[DFT-r2SCAN] HfZr (P-6m2), (11-22) surface: work function = 3.60 eV
[DFT-r2SCAN] SrY2In3 (P4/mmm): ħω_p = 3.56 eV, r.m.s. Fermi speed = 4.73 ×10⁵ m/s, figure of merit ρ0λ = 21.2 ×10⁻¹⁶ Ω m², minimum plasma energy ħω_p = 2.21 eV, largest intraband plasma frequency = 4.07 eV, electrical resistivity times electron mean free path (ρ·λ) for transport along the best axis = 16.6 ×10⁻¹⁶ Ω m²
[DFT-r2SCAN] BaNiPb2 (Cmcm): electronic density of states near the Fermi level (within about 0.2 eV) = 0.649 states/eV per atom, G_Hill = 23.70 GPa, Young's modulus (Voigt–Reuss–Hill average) = 61.44 GPa, Poisson's ratio νH in the Hill approximation = 0.296, longitudinal acoustic velocity (polycrystalline average) = 3.025 km/s, transverse acoustic velocity vT in polycrystalline form = 1.627 km/s
[r2SCAN, for the best-conducting or the mean polarisation] Y2Zr3Si4 (P21/c) (remark: above a zero of ε1 at 1.18 eV that is too damped to count): energy of the first plasmon for the polarisation of highest conductivity or averaged over polarisations = 16.44 eV
[HSE06+SOC] TlBe2F5 (C2/c), p-type carriers: S (300 K, doping 1e+18 cm⁻³) = 773 μV/K, S (300 K, doping 1e+19 cm⁻³) = 574 μV/K, S (300 K, doping 1e+20 cm⁻³) = 376 μV/K, S (300 K, doping 1e+21 cm⁻³) = 180 μV/K
[DFT-r2SCAN] BaPd(PO4)2 (R-3), at 300 K: κph ∥ a = 5.5 W m-1 K-1, κL along b = 5.5 W m-1 K-1, LTC along the c-axis = 2.8 W m-1 K-1
[r2SCAN+SOC] Ca2Bi2Se5 (P-3m1) (remark: The undoped crystal's own electrons and holes change the coefficient by 10 μV/K or more up to 10¹⁸ per cm³ at 600 K and up to 10¹⁹ at 900 K, and the second set's often at heavier doping and lower temperature too. Those values, of which some even have their sign reversed, hang on the gap, and on giving electrons and holes the same relaxation time. r2SCAN usually makes a gap too narrow. HSE06 gives these bands a gap of 0.72 eV): conductivity-to-relaxation-time ratio (undoped, a direction, 300 K) = 4.2e-05 ×10¹⁸ per Ω m s, conductivity-to-relaxation-time ratio (undoped, a direction, 600 K) = 0.019 ×10¹⁸ per Ω m s, conductivity-to-relaxation-time ratio (undoped, a direction, 900 K) = 0.18 ×10¹⁸ per Ω m s, ratio of c-axis electrical conductivity to relaxation time at room temperature without doping = 1.1e-05 ×10¹⁸ per Ω m s, ratio of c-axis electrical conductivity to relaxation time at 600 K without doping = 0.0032 ×10¹⁸ per Ω m s, ratio of c-axis electrical conductivity to relaxation time at 900 K without doping = 0.020 ×10¹⁸ per Ω m s
[DFT-r2SCAN] PdIn (P213): atomic volume = 17.9 Å³ per atom
[DFT (LDA)] VRh (Pm-3m): total magnetic moment per atom = 0.72 μB/atom
[DFT-HSE06] CuAl2-type Ta2Ni (I4/mcm): electronic density of states near the Fermi level (within about 0.4 eV) = 0.676 states/eV per atom
[r2SCAN+rVV10] C4H8CuN2O4 (P21/c): effective mass of electrons = 23.00 m_e
[r2SCAN+SOC] Ca4Sb2Te (I-42d): undoped Seebeck coefficient at 900 K = 481 μV/K
[AMSET without the carriers' screening of phonons (r2SCAN's bands fitted to HSE06's, with spin-orbit coupling)] Sr4As2O (I4/mmm): hole mobility at 600 K (AMSET) = 4 cm² V⁻¹ s⁻¹, (S²σ)_max for hole doping (AMSET, T = 600 K) = 3.4 μW/(cm K²), AMSET thermopower at 600 K for 10¹⁹ cm⁻³ hole doping = 416 μV/K, peak p-type ZT at 600 K with an assumed lattice thermal conductivity = 0.18, AMSET-calculated p-type mobility at 600 K along the axis with the second-highest mobility = 5 cm² V⁻¹ s⁻¹, polar optical phonon scattering rate of holes in the pure crystal at 600 K = 441.3 per ps
[DFT-r2SCAN] Rb4PbO4 (P-1): root-mean-square displacement of Rb along one axis at 298 K = 0.150 Å, root-mean-square displacement of Pb along one axis at 298 K = 0.110 Å, root-mean-square displacement of O along one axis at 298 K = 0.151 Å
[r2SCAN+rVV10] BaAsN (C2/m): ⟨ε2^inter⟩ (800–2500 nm) = 3.7
[DFT-HSE06] KZnMnBr5 (C2/c): calculated energy band gap = 4.32 eV
[DD-RSH-CAM] 2H-tin disulfide, native Sn interstitial (remark: further charges may be stable): ZPL energy for electron capture by the +3 charge state = 1.85 eV, mean energy of the phonons coupled to electron capture by a center of charge +3 = 33 meV
[r2SCAN shifted to the HSE06 gap+SOC] Na2USe4 (Cmmm): refractive index in the long-wavelength limit = 2.54, electronic contribution to the dielectric constant = 6.45, n(589 nm) = 2.95, optical birefringence (λ → ∞) = 0.564, Δn at 589 nm = 0.998, photon energy at which the direct absorption coefficient reaches 1 μm⁻¹ = 1.33 eV
[DFT-r2SCAN] CaMg8Ir4 (I4/mmm) (remark: metallic, and in good metals electrons carry most of the heat): Pugh ratio (K/G) = 2.32, longitudinal wave speed cL = 4.58 km/s, shear wave velocity = 2.39 km/s, mean sound speed = 2.68 km/s, θ_Debye = 302 K, amorphous limit of the lattice thermal conductivity = 0.75 W m-1 K-1
[r2SCAN+rVV10] BaPtAgBi2 (P4/nmm): formation enthalpy = -0.62 eV atom⁻¹
[r2SCAN+SOC] CaMn2Si2C (P4/mmm): anisotropy constant K = 0.46 MJ/m³, E_MAE = 0.12 meV per magnetic atom
[DFT-r2SCAN] CsBeP (P63/mmc): effective mass of electrons = 0.34 m_e
[DFT-r2SCAN] Y3IrO6 (R-3), (11-23) facet (remark: may be polar): γ_surf = 1.48 J/m²
[DFT-PBEsol] CoMnS3 (P21/m), (010) facet, 9.8 Å film (remark: doubtful): γ_surf = 0.77 J/m²
[DFT-r2SCAN] Hf3C2S (P63/mmc): hafnium 5d density of states at the Fermi energy per eV per hafnium atom = 0.25, carbon 2p density of states at the Fermi energy per eV per carbon atom = 0.033, sulfur 3p density of states at the Fermi energy per eV per sulfur atom = 0.025
[DFT-r2SCAN] ScNbRu2 (Fm-3m) (remark: metallic, and in good metals electrons carry most of the heat): Pugh ratio (K/G) = 2.09, longitudinal wave speed cL = 6.20 km/s, shear wave velocity = 3.35 km/s, mean sound speed = 3.74 km/s, θ_Debye = 442 K, amorphous limit of the lattice thermal conductivity = 1.1 W m-1 K-1
[HSE06+SOC] AuSbTe (C2/c), p-type carriers: S (300 K, doping 1e+18 cm⁻³) = 576 μV/K, S (300 K, doping 1e+19 cm⁻³) = 380 μV/K, S (300 K, doping 1e+20 cm⁻³) = 190 μV/K, S (300 K, doping 1e+21 cm⁻³) = 43 μV/K
[DFT-r2SCAN] silver aluminum selenide (AgAlSe2) (P3m1): calculated energy band gap = 1.47 eV [observed: AgAlSe2 (chalcopyrite, I-42d): band gap 2.55 eV]
[DFT-r2SCAN] perovskite LiNiH3: atomic volume = 6.7 Å³ per atom
[DFT-r2SCAN] LaSc0.5Lu0.5O3 (Pnma), random-alloy phase: atomic volume = 14.0 Å³ per atom
[DFT-r2SCAN] Y4NiIr3 (Pmmm): reflectance (λ = 450 nm) = 36 %, reflectance (λ = 550 nm) = 46 %, reflectance (λ = 633 nm) = 60 %, reflectance (λ = 650 nm) = 61 %
[DFT-r2SCAN] TcIr3 (P63/mmc), (10-10) facet: work function = 5.35 eV